We ran DFT-r2SCAN on Ta2FeNi9 (P4/mmm) and found that its K_0 is 229 GPa.

We ran PET-OMat-S (machine-learned potential) on Ag4Sn (R-3m) and found that its K_0 is 73 GPa.

When K3Sc4Te8 (R-3m) is calculated with r²SCAN+rVV10, the K_0 is 30 GPa.

We ran r²SCAN+rVV10 on InSbSeS2 (P21/m) and found that its K_0 is 22 GPa.

We ran DFT-PBEsol on AuIrS2 (R-3m) and found that its K_0 is 134 GPa.

When CaYPdAg (F-43m) is calculated with DFT-r2SCAN, the K_0 is 68 GPa.

When Ca4N2BrF (R-3m) is calculated with DFT-r2SCAN, the K_0 is 67 GPa.

When TiNb14Al (P4/mmm) is calculated with DFT-r2SCAN, the K_0 is 166 GPa.

We ran DFT-r2SCAN on SrLaMnN4 (P21/m) and found that its K_0 is 71 GPa.

We ran DFT-r2SCAN on LaRh2GaAs (P4/nmm) and found that its K_0 is 138 GPa.

When zinc-blende ZnSe (F-43m) is calculated with r²SCAN+rVV10, the K_0 is 68 GPa. Experimentally, ZnSe (F-43m) has a bulk modulus of 62 GPa (zincblende, ultrasonic).

When Ho2GaSe (Cmcm) is calculated with DFT-r2SCAN, the K_0 is 82 GPa.